Simulation summary

Within r²SCAN, BaSr₃Sn₂ (Pmc2₁) is found to have an electron mass (along a) of 0.10 m_e, an electron mass (along c) of 0.49 m_e and an electron mass (along b) of 0.58 m_e.
Within r2SCAN+rVV10, C8H4Cu2IN5 (C2/c) is found to have an electron mass (at 14° from c) of 8.3 m_e, an electron mass (along b) of 8.7 m_e and an electron mass (at 14° from the normal to the bc plane) of 17 m_e.
Ca2(SO3)(SO4) (P-1) was studied in r²SCAN, where its electron mass (at 27° from [111]) equals 1.5 m_e, its electron mass (at 27° from [10−1]) equals 1.9 m_e and its electron mass (at 10° from [1−11]) equals 4.1 m_e.
NaCu2NpCl8 (P-1) was studied in r2SCAN+rVV10, where its electron mass (at 15° from b) equals 4.6 m_e, its electron mass (at 16° from the normal to the bc plane) equals 9.9 m_e and its electron mass (normal to the ab plane) equals 48 m_e.
RbKLiAs (R3m) was studied in r2SCAN+rVV10, where its electron mass (in the ab plane) equals 0.18 m_e and its electron mass (along c) equals 0.19 m_e.
Cs₂ReBr₅Cl (I4mm) was studied in r2SCAN+rVV10, where its electron mass (in the ab plane) equals 3.0 m_e and its electron mass (along c) equals 1.5 m_e.
Within r²SCAN, RbK₃(NO₃)₄ (R32) is found to have an electron mass (in the ab plane) of 1.7 m_e and an electron mass (along c) of 4.6 m_e.
Within r²SCAN, NaLiPbF6 (P-31c) is found to have an electron mass (in the ab plane) of 1.0 m_e and an electron mass (along c) of 1.2 m_e.
Within r2SCAN+rVV10, Eu(NH₃)₂Cl₂ (C2/m) is found to have an electron mass (at 14° from c) of 0.45 m_e, an electron mass (at 14° from the normal to the bc plane) of 0.46 m_e and an electron mass (along b) of 0.47 m_e.
Na₃Li₂TcO₆ (C2/m) was studied in r²SCAN, where its electron mass (along b) equals 2.0 m_e, its electron mass (at 2° from a) equals 2.0 m_e and its electron mass (at 2° from the normal to the ab plane) equals 2.7 m_e.
Within r2SCAN+rVV10, C₅H₇N₃O₂S (P2₁/c) is found to have an electron mass (at 2° from a) of 4.9 m_e, an electron mass (at 2° from the normal to the ab plane) of 9.5 m_e and an electron mass (along b) of 11 m_e.
Cs₂SrCeO₄ (P2/m) was studied in r²SCAN, where its electron mass (along b) equals 14 m_e.